Within r2SCAN, tetragonal CCeGa2Mn2 (#123) is found to have a total magnetic moment per formula unit of 0.00 Bohr magnetons.

Within PBE+D3, hexagonal InSc3 (#194) is found to have a total magnetic moment per formula unit of 1.4 Bohr magnetons.